Simulation summary

Crystal & Space group & System & Theory & Remark & Result \\
\hline
Cu4Co & P42/m & - & PBEsol & - & ΔH_f 0.11 eV per atom \\
AgMgSb & I-4c2 & Sb(i) center & HSE06 & further charges may be stable & (0/-1) acceptor level above the valence band 0.00 eV; (0/-1) acceptor level below the conduction band 0.30 eV \\
Ba4As2O & I4mm & - & r2SCAN+rVV10 & - & G-modulus 20.5 GPa; Young modulus 53.0 GPa; Poisson ratio (ν) 0.29; mass per unit volume 5.22 g/cc; bulk modulus of elasticity 42.0 GPa; Ranganathan–Ostoja-Starzewski anisotropy index 0.13 \\
Yb(111)/Ca4P2O(001) contact & - & - & r2SCAN+rVV10 with HSE06 band edges & this method failed a lab check: a barrier's change between two metals on one substrate & electron injection barrier 0.121 eV; hole injection barrier 1.91 eV \\